DFT results

| Formula | Space group | Method | Result |
|---|---|---|---|
| Cs2HgBe2I6 | P-1 | r²SCAN+rVV10 | cell volume V (11 atoms) 456.4 Å³ |
| BaIr2P2 | I4/mmm | LDA | unit cell volume 190.3 Å³; number of atoms in the cell 10; volume per atom 19.03 Å³ |
| MgSnO2 | R-3m | PBEsol | cell volume (hexagonal axes) 150.0 Å³; number of atoms in the cell 12; volume per atom 12.50 Å³ |
| Sr16Bi8Sc6InIrO48 | P-1 | r²SCANh | volume of the unit cell 1094 Å³; number of formula units Z 1; volume per atom 13.68 Å³ |
| NbRuRhPt | Pmmm, #47 | r²SCAN+SOC | conventional cell volume 59.01 Å³; number of atoms in the cell 4 |
| Ca3Ag3AsP2 | P-6 | r2SCAN | conventional cell volume (9 atoms) 183.9 Å³ |
| W4SO7 | R3 | vdW-DF2 | volume of the unit cell (hexagonal axes, 36 atoms) 461.9 Å³; volume per atom 12.83 Å³ |
| LiYFe2Zr2N6 | Cm, #8 | r2SCAN | cell volume (Z = 2) 303.1 Å³; volume per atom 12.63 Å³ |